Simulation summary

GGA-PBEsol gives rock salt scandium monoselenide a square-wire resistivity ρ (w = 8 nm, T = 300 K) of 47.5 μΩ-cm.